DFT results

At the r²SCAN+rVV10 level, AlB2-type TaB2 shows a net magnetic moment of 0.00 μB/formula unit.